formula; symmetry; theory; result
Ta₂VCu; P4₂/mmc; SevenNet-0 (machine-learned potential); cell volume V (Z = 2) 127.1 Å³
ThPt₂Be₂; I4/mmm; DFT-r2SCAN; "unit cell volume 159.7 Å³; number of formula units Z 2"
PbSc2B2O7; R32; DFT-PBE; "cell volume V (hexagonal axes) 618.5 Å³; number of formula units Z 3; volume per atom 17.18 Å³"
CoNiCu4; P4/mmm; MACE-MPA-0 (machine-learned potential); volume of the conventional unit cell (Z = 1) 69.61 Å³
Li₅Hg₂As₃Se₁₂; P4̄; DFT-r2SCAN; cell volume (22 atoms) 563.0 Å³
Cd₅STeSe₃; Pm; Stillinger-Weber (force field); volume of the conventional unit cell (20 atoms) 565.2 Å³
Al₃In; Pm3̄m; DFT-PBE; cell volume (4 atoms) 76.88 Å³
NaCl-type KBr; -; LAK; "unit cell volume 281.7 Å³; number of formula units Z 4; volume per atom 35.21 Å³"
Cs₂MnBr₂Cl₄; I4/mmm; r²SCAN+U; "cell volume V (18 atoms) 571.1 Å³; volume per atom 31.73 Å³"
SiSSe; P3m1; DFT (LDA); "unit-cell volume 57.03 Å³; number of atoms in the cell 3"
Ca2Pd3Al; R-3m; MACE-MPA-0 (machine-learned potential); "conventional cell volume (hexagonal axes) 348.1 Å³; number of formula units Z 3"
Ba₂ClF₃; P4/nmm; DFT-PBEsol; "unit cell volume 250.7 Å³; number of formula units Z 2"